Computed values

With r2SCAN + SOC, we obtain for Fe5 Mn1 Ni6 [Cmmm, orthorhombic] a spin-only magnetisation of 1.89 T.
Calculations on strontium nitride hydride [R-3m, rhombohedral] with r²SCAN yield an energy offset between the first and second valence bands of 0.00 eV.
With HSE06, we obtain for a neutral N vacancy defect (site 1 of 2) in Hf3 Mo2 N6 Nb1 [R3, rhombohedral] (48-atom cell) a N(E) within ~0.4 eV of E_F of 0.221 states/eV per atom.
Calculations on Cu2 Gd1 Lu1 O2 Te2 [P4mm, tetragonal] with HSE06 yield a calculated band gap of 2.0 eV.